Computed values

- SrTa2O6 (Pnma): the study of doping limits (r2SCAN, against HSE06's band edges) CBM energy minus n-type Fermi-level pinning energy -0.50 eV, EF − EV at the p-type doping limit 1.63 eV
- MgZr3Ir4 (R-3m): DFT (r2SCAN) unscreened Drude ħω_p 4.78 eV, minimum unscreened ħω_p over polarizations 4.53 eV, lowest bulk plasmon energy 14.17 eV, solar absorptivity of the opaque material 46 %, light transmittance τv of a 10 nm layer 36 %, spectral width of the indefinite-permittivity range 0.00 eV
- Cd5SeS4 (R3m): HSE06 with spin–orbit coupling σaa/τ at zero doping and T = 900 K 0.00019 ×10¹⁸ per Ω m s, intrinsic c-axis conductivity normalised by the relaxation time τ at 900 K 0.00015 ×10¹⁸ per Ω m s
- SrZrSi2O7 (C2): DFT (r2SCAN) Kurtz–Perry effective second-harmonic generation coefficient dKP 1.46 pm/V, maximum SHG coefficient d for parallel pump and harmonic polarizations 2.03 pm/V, Miller's rule coefficient Δ 0.139 pm/V
- Zn2Sn2SbAs3 (C2), at 600 K: r2SCAN+rVV10 median mean free path of heat-carrying phonons 98 nm, median velocity of the phonons responsible for heat conduction 2.3 km s⁻¹, thermal-conductivity-weighted median phonon lifetime 40 ps
- Be2CuScTe4 (C2): SevenNet-0+D3(BJ) (machine-learned potential) (remark: doubtful: it relaxed to a cell whose proportions differ from the given one's by over 8%) E − E(I-42m ordering) -10.74 meV/atom
- BaLaAlO4 (P21/m): DFT (r2SCAN) electron density-of-states effective mass 2.1 m0, effective density of states for electrons at room temperature 7.7e+19 cm^-3, energy difference between the first and second conduction bands 0.71 eV, hole mass 2.5 m0, m*_DOS,h 4.8 m0, effective density of states for holes at room temperature 2.6e+20 cm^-3
- C5H9FN2O3 (P212121): r2SCAN+rVV10 C 2p PDOS per atom integrated over occupied states 2.3, C 2p-band center vs. VBM (occupied states) -5.26 eV, H 1s PDOS per atom integrated over occupied states 0.6, H 1s-band center vs. VBM (occupied states) -6.04 eV, O 2p PDOS per atom integrated over occupied states 4.7, O 2p-band center vs. VBM (occupied states) -2.53 eV
- Zr2Pd2GaSb (I-42d), calculated at 300 K: DFT (r2SCAN) median mean free path of heat-carrying phonons 68 nm, median velocity of the phonons responsible for heat conduction 2.6 km s⁻¹, thermal-conductivity-weighted median phonon lifetime 19 ps
- HfRh4Zn3 (P4/mmm): DFT (r2SCAN) interband imaginary permittivity ε″ at 3 eV 15, interband imaginary permittivity ε″ at 5 eV 8.0
- Ag2GaSn (P4/mmm): DFT (r2SCAN) formation enthalpy 0.13 eV atom⁻¹
- CsAsBrF3 (P-1): DFT (r2SCAN) mean net atomic charge of Cs from Bader analysis 0.92 e, mean net atomic charge of As from Bader analysis 1.95 e, mean net atomic charge of Br from Bader analysis -0.69 e, mean net atomic charge of F from Bader analysis -0.72 e